r²SCAN gives CmCoH₄ [Cmcm] a m_e* (DOS) of 1.2 m0, a CB effective density of states at 300 K of 3.2e+19 cm^-3, an energy distance to the next-lowest conduction band with the same spin orientation of 0.20 eV, a m_h* of 0.68 m0, a hole density-of-states effective mass of 0.82 m0 and a N_V (300 K) of 1.9e+19 cm^-3.